Computed values

According to r²SCAN+rVV10, C₁₄H₁₀F₂N₂O₂ in P2₁/c has a cell volume of 566.4 Å³ and a number of atoms in the cell of 60.
According to PBE+SOC, rock-salt tantalum(IV) carbide in Fm-3m has a cell volume of 89.54 Å³, a number of atoms in the cell of 8 and a volume per atom of 11.19 Å³.
At the PBEsol level, Hf2TiVSi8 in Cm shows a cell volume (24 atoms) of 351.6 Å³.
At the optB88-vdW level, ordered In₀.₅Al₀.₅P in P-4m2 shows a cell volume (4 atoms) of 94.24 Å³.
At the HSE06 level, Cr₂MnMo₆W₃ in Imm2 shows a cell volume of 347.0 Å³ and a number of atoms in the cell of 24.
According to r2SCAN, NiNa₂Cl₅ in I4mm has a cell volume (Z = 2) of 412.1 Å³ and a volume per atom of 25.76 Å³.
At the PBEsol level, Zn₅Ca₃O₈ in P3m1 shows a cell volume of 218.9 Å³ and a number of formula units Z of 1.
At the SCAN level, Zr₃C₂ in R3m shows a cell volume (hexagonal axes, Z = 3) of 236.3 Å³.
At the PBEsol level, calcium dibromide in Fm-3m shows a cell volume of 348.7 Å³ and a number of atoms in the cell of 12.
At the PBEsol level, NiScO₃ in R3 (remark: doubtful: the cells may be in different spin or electronic states, so their differences needn't come from the stated change) shows a cell volume (hexagonal axes, Z = 6) of 305.3 Å³.
At the PBE level, Sn₂CdMgO₄ in P3m1 shows a cell volume of 288.7 Å³ and a number of atoms in the cell of 16.
At the LDA level, GaZr₃O in Cmcm shows a cell volume of 322.4 Å³, a number of atoms in the cell of 20 and a volume per atom of 16.12 Å³.
At the r2SCAN level, Ti₄Pt₂N₃ in P-3m1 shows a cell volume (Z = 1) of 103.9 Å³.
According to PBEsol, MgCa₃Te₄O₁₆ in C2 has a cell volume (48 atoms) of 607.8 Å³.
According to HISS, chalcopyrite cadmium germanium diphosphide has a cell volume of 353.5 Å³ and a number of atoms in the cell of 16.
At the BEEF-vdW level, W3RhAl4 in Cmmm shows a cell volume of 241.2 Å³ and a number of atoms in the cell of 16.
At the PET-MAD-S 1.6 (machine-learned potential) level, LiTi in P4/nmm shows a cell volume of 74.28 Å³ and a number of formula units Z of 2.
According to r2SCAN, Y2RuZn4 in P4/nmm has a cell volume (14 atoms) of 252.1 Å³ and a volume per atom of 18.01 Å³.
At the PBEsol level, SnCdCu₂Te₄ in Pmm2 shows a cell volume (Z = 1) of 235.4 Å³ and a volume per atom of 29.42 Å³.
According to SevenNet-0+D3(BJ) (machine-learned potential), SiCO₄ in C222₁ has a cell volume (Z = 4) of 243.7 Å³.
At the PET-OMat-S (machine-learned potential) level, AlAuSe₂ in R-3m shows a cell volume (hexagonal axes, 12 atoms) of 284.1 Å³ and a volume per atom of 23.67 Å³.
According to GFN1-xTB (tight binding), PbSn₆GeSi₄ in C222 has a cell volume of 699.9 Å³, a number of formula units Z of 2 and a volume per atom of 29.16 Å³.
According to PBEsol, beryllium aluminium oxide in Fd-3m has a cell volume of 457.5 Å³ and a number of atoms in the cell of 56.
According to r2SCAN, Sr2Ir2CuSi3 in Amm2 has a cell volume of 302.6 Å³ and a number of formula units Z of 2.
According to LDA, TlRhTiMg in F-43m has a cell volume (Z = 4) of 262.5 Å³.
At the PBE level, elpasolite caesium sodium bismuth chloride shows a cell volume of 1352 Å³, a number of atoms in the cell of 40 and a volume per atom of 33.80 Å³.
At the r2SCAN level, monocalcium dialuminate in C2/c shows a cell volume of 596.2 Å³ and a number of formula units Z of 4.
According to r²SCAN+rVV10, CoSiTe4 in P2/m has a cell volume of 149.9 Å³ and a number of formula units Z of 1.
At the PBEsol level, Ti4CN2O in P2/m shows a cell volume of 76.08 Å³ and a number of atoms in the cell of 8.
At the r²SCAN+rVV10 level, ordered Mg₀.₅Cd₀.₅Te in Pmc2₁ shows a cell volume of 272.1 Å³, a number of atoms in the cell of 8 and a volume per atom of 34.01 Å³.
According to r2SCAN, AlWO₄ in P2₁/c has a cell volume (Z = 2) of 121.7 Å³.
According to MACE-MPA-0 (machine-learned potential), MnVP in P4/nmm has a cell volume of 70.66 Å³ and a number of atoms in the cell of 6.